Computed values

We ran r2SCAN on amorphous Si–Ca–O–N (28.7 at.% Si, 14.8 at.% Ca, 25.5 at.% O and 31.1 at.% N) (remark: a learned potential made the glass) and found that its static relative permittivity is 9.817. When amorphous Hf–La–Al–O (13.8 at.% Hf, 13.8 at.% La, 9.7 at.% Al and 62.8 at.% O) is calculated with r2SCAN (remark: a learned potential made the glass), the static relative permittivity is 18.366.